DFT results

PET-OMAD-S (machine-learned potential) predicts that SrBaAgBi (F-43m, #216) has a lowest zone-center optical phonon frequency (negative if imaginary) of 50.44 cm⁻¹, an average linear thermal expansion coefficient at 300 K of 18.99 10⁻⁶/K, an average Grüneisen parameter at 300 K of 1.465, a heat capacity Cp at 300 K of 101.24 J/(mol K) and an entropy (298.15 K) of 219.12 J/(mol K).
r2SCAN predicts that La2Cu (I4/mmm) has an energy above the ground-state hull of 35 meV/atom, a cohesive energy per atom of 4.00 eV/atom, a DOS at the Fermi level of 0.98 per eV per atom, an unrenormalized Sommerfeld coefficient γ0 of 6.93 mJ/(mol K²) and a density of 6.52 g/cc.